Simulation summary

- SrPdSi$_3$ (P4/nmm, #129): r2SCAN unit cell volume (10 atoms) 186.1 Å³
- InAl$_3$O$_6$ (Cm, #8): PBE unit cell volume 217.7 Å³, number of atoms in the cell 20
- TaSbS$_5$ (I4mm, #107): PBEsol (remark: doubtful: it relaxed to a cell whose proportions differ from the given one's by over 8%) unit cell volume (Z = 2) 446.2 Å³
- VPt$_2$Ni$_2$ (C2/m, #12): vdW-DF3-opt1 unit cell volume 128.0 Å³, number of atoms in the cell 10